Calculated properties

| Compound | Symmetry | Theory | K [GPa] |
|---|---|---|---|
| Bi1 Cu1 Hf1 | Pmma | r2SCAN+rVV10 | 46.3 |
| Rb4La3BiSe8 | R-3m | r2SCAN+rVV10 | 36.7 |
| CaAl2S4 | Pnma | r2SCAN | 60.8 |
| C10H12CdN10O4S2 | P2_1/c | r2SCAN+rVV10 | 17.2 |
| V4W | R-3m | r2SCAN | 181 |
| Al1 Sn2 Y5 | I4/mcm | r2SCAN | 56.7 |
| Ag2 Co1 Sc8 | C2/m | r2SCAN | 69.6 |
| Ge2 O7 Sc1 Y1 | C2 | r2SCAN | 130 |
| Co1 La3 Sb1 | Pnma | r2SCAN+rVV10 | 50.2 |
| Mg2 Ti1 Zr1 | P4mm | r2SCAN | 62.1 |
| Cd1 Ge2 Mg1 P4 | I-4 | r2SCAN | 72.6 |
| C2 Ce1 O6 | I-42d | r2SCAN | 98.2 |
| Y3NiIn3Sn2 | P-62m | r2SCAN | 70.4 |
| Bi1 F5 Zn1 | C2/c | r2SCAN | 82.7 |
| Ni1 Sb3 Ti5 | P6_3/mcm | r2SCAN | 129 |
| CaMg2SbN | P4/mmm | r2SCAN | 75.3 |
| RuBi4I2 | I4/m | r2SCAN+rVV10 | 17.4 |
| Au2 Ba1 Ge1 S2 Te2 | C2 | r2SCAN+rVV10 | 24.9 |
| La2Ag2Al | C2/m | r2SCAN | 53.8 |
| digallium tritelluride | Imm2 | r2SCAN+rVV10 | 29.8 |
| Na2Lu2B2TeO10 | P21/c | r2SCAN | 114 |
| Co1 La4 Sn1 | C2/m | r2SCAN | 39.4 |
| Ca1 Co1 Ge2 Ir1 | I-4m2 | r2SCAN | 106 |
| Ag2 C1 Sc3 | Cmmm | r2SCAN | 88.7 |
| Cr1 Mo1 Nb1 W1 | F-43m | r2SCAN | 233 |
| aluminum oxide chloride | Pmmn | r2SCAN+rVV10 | 33.3 |
| Bi2 Hf1 Mg1 Ni2 | I-42d | r2SCAN | 99.0 |